Calculated properties

crystal & symmetry & theory & result & lab value \\
\hline
AcNa$_{3}$S$_{3}$ & No. 148 & r2SCAN+rVV10 & energy above hull 49 meV/atom; cohesive energy 4.05 eV/atom; density 3.47 g/cm³; formation energy with spin-orbit coupling -1.700 eV/atom & - \\
Mn$_{2}$O$_{9}$Sr$_{3}$V & No. 13 & r2SCAN+U & energy above hull 48 meV/atom; density 5.50 g/cm³ & - \\
Cr$_{3}$CuO$_{16}$P$_{4}$ & No. 6 & r2SCAN+U & energy above hull 49 meV/atom; density 3.83 g/cm³ & - \\
EuMgF4 & Cmcm & r2SCAN meta-GGA & energy above hull 54 meV/atom; cohesive energy 5.14 eV/atom; density 5.20 g/cm³ & density 5.21 g/cm³ (X-ray density, X-ray powder diffraction) \\
BaLaO$_{6}$RuZn & No. 1 & r2SCAN meta-GGA & energy above hull 20 meV/atom; cohesive energy 5.43 eV/atom; density 6.99 g/cm³ & - \\
SrMnNpO5 & P-1 & r2SCAN+U & energy above hull 57 meV/atom; density 6.29 g/cm³; formation energy with spin-orbit coupling -3.040 eV/atom & - \\
Br$_{5}$In$_{2}$Tl$_{3}$ & No. 12 & r2SCAN+rVV10 & energy above hull 51 meV/atom; cohesive energy 2.79 eV/atom; density 5.79 g/cm³; formation energy with spin-orbit coupling -0.764 eV/atom & - \\
AsClSi & No. 160 & r2SCAN+rVV10 & energy above hull 39 meV/atom; cohesive energy 3.71 eV/atom; density 3.12 g/cm³ & - \\